AuCoInNi$_5$ (Immm) by r2SCAN meta-GGA → volume of the conventional unit cell (16 atoms) 202.9 Å³
α-OSn by vdW-DF (remark: doubtful: it relaxed to a cell whose proportions differ from the given one's by over 8%) → volume of the conventional unit cell 86.19 Å³, number of formula units Z 2, volume per atom 21.55 Å³
Cu$_3$FeZr$_4$ (P4/mmm) by EAM (force field) → volume of the conventional unit cell (8 atoms) 128.6 Å³
Cs2PdCuCl6 (I4/mmm) by DFT (PBEsol) → volume of the conventional unit cell 479.6 Å³, number of formula units Z 2
AlFe$_2$Zr$_2$ (Immm) by DFT-LDA → volume of the conventional unit cell (Z = 2) 153.5 Å³
Ga3NAs2 (Imm2) by r2SCAN meta-GGA → volume of the conventional unit cell 220.2 Å³, number of formula units Z 2, volume per atom 18.35 Å³
HfLi$_3$NaS$_4$ (P-43m) by vdW-DF3-opt1 → volume of the conventional unit cell (Z = 1) 213.5 Å³
Au$_2$BiIn (Amm2) by PET-OMat-S (machine-learned potential) → volume of the conventional unit cell 198.8 Å³, number of formula units Z 2, volume per atom 24.85 Å³
Cs$_4$S$_4$V (P4$_2$/nmc) by r2SCAN+rVV10 → volume of the conventional unit cell (Z = 2) 645.7 Å³
CoSiTi (Pnma) by r2SCAN meta-GGA → volume of the conventional unit cell 154.4 Å³, number of atoms in the cell 12
Lu2NiCO2 (Immm) by r2SCAN+rVV10 → volume of the conventional unit cell 162.4 Å³, number of formula units Z 2, volume per atom 13.53 Å³
Pd by PET-OMat-S (machine-learned potential) → volume of the conventional unit cell 61.31 Å³, number of atoms in the cell 4, volume per atom 15.33 Å³